First-principles data

RbAcSe2 in R-3m by r²SCAN+rVV10 shifted to the HSE06 gap -> direct-transition absorption onset at α = 1 × 10⁴ cm⁻¹ 3.52 eV, computed blueshift of the absorption onset from the bandgap 0.23 eV, direct-transition absorption onset at α = 10 × 10⁴ cm⁻¹ 3.66 eV, α_direct at λ = 589 nm 0.00 per μm, ideal solar cell efficiency for a 0.5 μm thick absorber with direct absorption only 1.1 %
CuMgO7P2 in P-1 by r²SCAN shifted to the HSE06 gap -> direct-transition absorption onset at α = 1 × 10⁴ cm⁻¹ 4.27 eV, computed blueshift of the absorption onset from the bandgap 0.06 eV, direct-transition absorption onset at α = 10 × 10⁴ cm⁻¹ 4.47 eV, α_direct at λ = 589 nm 0.00 per μm, ideal solar cell efficiency for a 0.5 μm thick absorber with direct absorption only 0.0 %
C10H6N2O4 in P-1 by r²SCAN+rVV10 shifted to the HSE06 gap -> direct-transition absorption onset at α = 1 × 10⁴ cm⁻¹ 2.87 eV, computed blueshift of the absorption onset from the bandgap 0.04 eV, direct-transition absorption onset at α = 10 × 10⁴ cm⁻¹ 2.91 eV, α_direct at λ = 589 nm 0.00 per μm, ideal solar cell efficiency for a 0.5 μm thick absorber with direct absorption only 6.1 %
Al4O11Y4 in Pm by r²SCAN shifted to the HSE06 gap -> direct-transition absorption onset at α = 1 × 10⁴ cm⁻¹ 2.89 eV, computed blueshift of the absorption onset from the bandgap 0.08 eV, direct-transition absorption onset at α = 10 × 10⁴ cm⁻¹ 3.02 eV, α_direct at λ = 589 nm 0.00 per μm, ideal solar cell efficiency for a 0.5 μm thick absorber with direct absorption only 5.7 %
CsF7Pu2 in Cmmm by r²SCAN shifted to the HSE06 gap -> direct-transition absorption onset at α = 1 × 10⁴ cm⁻¹ 4.07 eV, computed blueshift of the absorption onset from the bandgap 0.19 eV, direct-transition absorption onset at α = 10 × 10⁴ cm⁻¹ 6.86 eV, α_direct at λ = 589 nm 0.00 per μm, ideal solar cell efficiency for a 0.5 μm thick absorber with direct absorption only 0.0 %
Be2Er2GeO7 in P-421m by r²SCAN shifted to the HSE06 gap (remark: 4f levels left out) -> direct-transition absorption onset at α = 1 × 10⁴ cm⁻¹ 6.33 eV, computed blueshift of the absorption onset from the bandgap 0.01 eV, direct-transition absorption onset at α = 10 × 10⁴ cm⁻¹ 7.16 eV, α_direct at λ = 589 nm 0.00 per μm, ideal solar cell efficiency for a 0.5 μm thick absorber with direct absorption only 0.0 %
K3CaHAs2O8 in C2/m by r²SCAN shifted to the HSE06 gap -> direct-transition absorption onset at α = 1 × 10⁴ cm⁻¹ 6.68 eV, computed blueshift of the absorption onset from the bandgap 0.72 eV, direct-transition absorption onset at α = 10 × 10⁴ cm⁻¹ 7.14 eV, α_direct at λ = 589 nm 0.00 per μm, ideal solar cell efficiency for a 0.5 μm thick absorber with direct absorption only 0.0 %
Fr2PbF6 in P-3m1 by r²SCAN shifted to the HSE06 gap + SOC -> direct-transition absorption onset at α = 1 × 10⁴ cm⁻¹ 5.41 eV, computed blueshift of the absorption onset from the bandgap 0.10 eV, direct-transition absorption onset at α = 10 × 10⁴ cm⁻¹ 5.76 eV, α_direct at λ = 589 nm 0.00 per μm, ideal solar cell efficiency for a 0.5 μm thick absorber with direct absorption only 0.0 %
CsTlPbF6 in P312 by r²SCAN shifted to the HSE06 gap -> direct-transition absorption onset at α = 1 × 10⁴ cm⁻¹ 4.68 eV, computed blueshift of the absorption onset from the bandgap 0.02 eV, direct-transition absorption onset at α = 10 × 10⁴ cm⁻¹ 4.69 eV, α_direct at λ = 589 nm 0.00 per μm, ideal solar cell efficiency for a 0.5 μm thick absorber with direct absorption only 0.0 %
ZnPd(NH3)4(C2O4)2·4H2O in I222 by r²SCAN+rVV10 shifted to the HSE06 gap -> direct-transition absorption onset at α = 1 × 10⁴ cm⁻¹ 5.50 eV, computed blueshift of the absorption onset from the bandgap 0.42 eV, direct-transition absorption onset at α = 10 × 10⁴ cm⁻¹ 6.83 eV, α_direct at λ = 589 nm 0.00 per μm, ideal solar cell efficiency for a 0.5 μm thick absorber with direct absorption only 0.0 %
Ca2MgSe3 in Immm by r²SCAN shifted to the HSE06 gap -> direct-transition absorption onset at α = 1 × 10⁴ cm⁻¹ 3.45 eV, computed blueshift of the absorption onset from the bandgap 0.22 eV, direct-transition absorption onset at α = 10 × 10⁴ cm⁻¹ 4.10 eV, α_direct at λ = 589 nm 0.00 per μm, ideal solar cell efficiency for a 0.5 μm thick absorber with direct absorption only 1.4 %
Ba2BiV3O11 in P21/c by r²SCAN shifted to the HSE06 gap -> direct-transition absorption onset at α = 1 × 10⁴ cm⁻¹ 4.46 eV, computed blueshift of the absorption onset from the bandgap 0.08 eV, direct-transition absorption onset at α = 10 × 10⁴ cm⁻¹ 4.50 eV, α_direct at λ = 589 nm 0.00 per μm, ideal solar cell efficiency for a 0.5 μm thick absorber with direct absorption only 0.0 %
BiFO6Ta2 in Imma by r²SCAN shifted to the HSE06 gap + SOC -> direct-transition absorption onset at α = 1 × 10⁴ cm⁻¹ 3.69 eV, computed blueshift of the absorption onset from the bandgap 0.39 eV, direct-transition absorption onset at α = 10 × 10⁴ cm⁻¹ 4.50 eV, α_direct at λ = 589 nm 0.00 per μm, ideal solar cell efficiency for a 0.5 μm thick absorber with direct absorption only 0.7 %
silica in Ibam by r²SCAN shifted to the HSE06 gap -> direct-transition absorption onset at α = 1 × 10⁴ cm⁻¹ 9.21 eV, computed blueshift of the absorption onset from the bandgap 1.58 eV, direct-transition absorption onset at α = 10 × 10⁴ cm⁻¹ 9.61 eV, α_direct at λ = 589 nm 0.00 per μm, ideal solar cell efficiency for a 0.5 μm thick absorber with direct absorption only 0.0 %
AgBiBr6Na2 in R3 by r²SCAN shifted to the HSE06 gap + SOC -> direct-transition absorption onset at α = 1 × 10⁴ cm⁻¹ 2.84 eV, computed blueshift of the absorption onset from the bandgap 0.23 eV, direct-transition absorption onset at α = 10 × 10⁴ cm⁻¹ 2.89 eV, α_direct at λ = 589 nm 0.00 per μm, ideal solar cell efficiency for a 0.5 μm thick absorber with direct absorption only 5.9 %
CdK2O6P2 in C2/m by r²SCAN shifted to the HSE06 gap -> direct-transition absorption onset at α = 1 × 10⁴ cm⁻¹ 5.56 eV, computed blueshift of the absorption onset from the bandgap 0.36 eV, direct-transition absorption onset at α = 10 × 10⁴ cm⁻¹ 6.02 eV, α_direct at λ = 589 nm 0.00 per μm, ideal solar cell efficiency for a 0.5 μm thick absorber with direct absorption only 0.0 %
rhombohedral BiAlO3 in R3c by r²SCAN shifted to the HSE06 gap + SOC -> direct-transition absorption onset at α = 1 × 10⁴ cm⁻¹ 3.71 eV, computed blueshift of the absorption onset from the bandgap 0.00 eV, direct-transition absorption onset at α = 10 × 10⁴ cm⁻¹ 3.96 eV, α_direct at λ = 589 nm 0.00 per μm, ideal solar cell efficiency for a 0.5 μm thick absorber with direct absorption only 0.5 %
CuF8LiNa4 in Cmmm by r²SCAN shifted to the HSE06 gap -> direct-transition absorption onset at α = 1 × 10⁴ cm⁻¹ 4.32 eV, computed blueshift of the absorption onset from the bandgap 0.24 eV, direct-transition absorption onset at α = 10 × 10⁴ cm⁻¹ 5.13 eV, α_direct at λ = 589 nm 0.00 per μm, ideal solar cell efficiency for a 0.5 μm thick absorber with direct absorption only 0.0 %
C13H10Cl2O3S in P-1 by r²SCAN+rVV10 shifted to the HSE06 gap -> direct-transition absorption onset at α = 1 × 10⁴ cm⁻¹ 4.69 eV, computed blueshift of the absorption onset from the bandgap 0.01 eV, direct-transition absorption onset at α = 10 × 10⁴ cm⁻¹ 4.86 eV, α_direct at λ = 589 nm 0.00 per μm, ideal solar cell efficiency for a 0.5 μm thick absorber with direct absorption only 0.0 %
Br6GeLi2Mn in R3 by r²SCAN+U+rVV10 shifted to the HSE06 gap -> direct-transition absorption onset at α = 1 × 10⁴ cm⁻¹ 3.94 eV, computed blueshift of the absorption onset from the bandgap 0.14 eV, direct-transition absorption onset at α = 10 × 10⁴ cm⁻¹ 4.04 eV, α_direct at λ = 589 nm 0.00 per μm, ideal solar cell efficiency for a 0.5 μm thick absorber with direct absorption only 0.1 %
Cl6LiRbTe in P312 by r²SCAN+rVV10 shifted to the HSE06 gap -> direct-transition absorption onset at α = 1 × 10⁴ cm⁻¹ 3.88 eV, computed blueshift of the absorption onset from the bandgap 0.01 eV, direct-transition absorption onset at α = 10 × 10⁴ cm⁻¹ 3.92 eV, α_direct at λ = 589 nm 0.00 per μm, ideal solar cell efficiency for a 0.5 μm thick absorber with direct absorption only 0.1 %
Ce2Cl2F2Se in R-3m by r²SCAN+rVV10 shifted to the HSE06 gap -> direct-transition absorption onset at α = 1 × 10⁴ cm⁻¹ 3.65 eV, computed blueshift of the absorption onset from the bandgap 0.00 eV, direct-transition absorption onset at α = 10 × 10⁴ cm⁻¹ 5.58 eV, α_direct at λ = 589 nm 0.00 per μm, ideal solar cell efficiency for a 0.5 μm thick absorber with direct absorption only 0.5 %
Au2Cs3O4 in C2 by r²SCAN shifted to the HSE06 gap -> direct-transition absorption onset at α = 1 × 10⁴ cm⁻¹ 2.96 eV, computed blueshift of the absorption onset from the bandgap 0.07 eV, direct-transition absorption onset at α = 10 × 10⁴ cm⁻¹ 4.21 eV, α_direct at λ = 589 nm 0.00 per μm, ideal solar cell efficiency for a 0.5 μm thick absorber with direct absorption only 4.0 %
C3H6N10O2 in Pc by r²SCAN+rVV10 shifted to the HSE06 gap -> direct-transition absorption onset at α = 1 × 10⁴ cm⁻¹ 3.34 eV, computed blueshift of the absorption onset from the bandgap 0.00 eV, direct-transition absorption onset at α = 10 × 10⁴ cm⁻¹ 3.38 eV, α_direct at λ = 589 nm 0.00 per μm, ideal solar cell efficiency for a 0.5 μm thick absorber with direct absorption only 2.0 %
C16H12CoN2O4 in Cc by r²SCAN+rVV10 shifted to the HSE06 gap -> direct-transition absorption onset at α = 1 × 10⁴ cm⁻¹ 3.02 eV, computed blueshift of the absorption onset from the bandgap 0.06 eV, direct-transition absorption onset at α = 10 × 10⁴ cm⁻¹ 3.46 eV, α_direct at λ = 589 nm 0.00 per μm, ideal solar cell efficiency for a 0.5 μm thick absorber with direct absorption only 4.2 %
SrCa2WN4 in Pbca by r²SCAN shifted to the HSE06 gap -> direct-transition absorption onset at α = 1 × 10⁴ cm⁻¹ 3.79 eV, computed blueshift of the absorption onset from the bandgap 0.08 eV, direct-transition absorption onset at α = 10 × 10⁴ cm⁻¹ 3.95 eV, α_direct at λ = 589 nm 0.00 per μm, ideal solar cell efficiency for a 0.5 μm thick absorber with direct absorption only 0.3 %
ClMoO4Tm in C2/m by r²SCAN shifted to the HSE06 gap (remark: 4f levels left out) -> direct-transition absorption onset at α = 1 × 10⁴ cm⁻¹ 4.36 eV, computed blueshift of the absorption onset from the bandgap 0.63 eV, direct-transition absorption onset at α = 10 × 10⁴ cm⁻¹ 5.02 eV, α_direct at λ = 589 nm 0.00 per μm, ideal solar cell efficiency for a 0.5 μm thick absorber with direct absorption only 0.0 %
Ca2ZrTiGe2O10 in P-1 by r²SCAN shifted to the HSE06 gap -> direct-transition absorption onset at α = 1 × 10⁴ cm⁻¹ 5.16 eV, computed blueshift of the absorption onset from the bandgap 0.23 eV, direct-transition absorption onset at α = 10 × 10⁴ cm⁻¹ 5.54 eV, α_direct at λ = 589 nm 0.00 per μm, ideal solar cell efficiency for a 0.5 μm thick absorber with direct absorption only 0.0 %
KMgO9P3 in R3 by r²SCAN shifted to the HSE06 gap -> direct-transition absorption onset at α = 1 × 10⁴ cm⁻¹ 8.39 eV, computed blueshift of the absorption onset from the bandgap 0.88 eV, direct-transition absorption onset at α = 10 × 10⁴ cm⁻¹ 9.23 eV, α_direct at λ = 589 nm 0.00 per μm, ideal solar cell efficiency for a 0.5 μm thick absorber with direct absorption only 0.0 %
Cs3F5Mn in I4/mcm by r²SCAN+U shifted to the HSE06 gap -> direct-transition absorption onset at α = 1 × 10⁴ cm⁻¹ 6.12 eV, computed blueshift of the absorption onset from the bandgap 0.78 eV, direct-transition absorption onset at α = 10 × 10⁴ cm⁻¹ 8.83 eV, α_direct at λ = 589 nm 0.00 per μm, ideal solar cell efficiency for a 0.5 μm thick absorber with direct absorption only 0.0 %
AgCr(SO4)2 in C2/m by r²SCAN+U shifted to the HSE06 gap -> direct-transition absorption onset at α = 1 × 10⁴ cm⁻¹ 4.20 eV, computed blueshift of the absorption onset from the bandgap 0.01 eV, direct-transition absorption onset at α = 10 × 10⁴ cm⁻¹ 4.24 eV, α_direct at λ = 589 nm 0.00 per μm, ideal solar cell efficiency for a 0.5 μm thick absorber with direct absorption only 0.0 %
AuLu3O6 in P-1 by r²SCAN shifted to the HSE06 gap -> direct-transition absorption onset at α = 1 × 10⁴ cm⁻¹ 3.65 eV, computed blueshift of the absorption onset from the bandgap 0.12 eV, direct-transition absorption onset at α = 10 × 10⁴ cm⁻¹ 4.09 eV, α_direct at λ = 589 nm 0.00 per μm, ideal solar cell efficiency for a 0.5 μm thick absorber with direct absorption only 0.7 %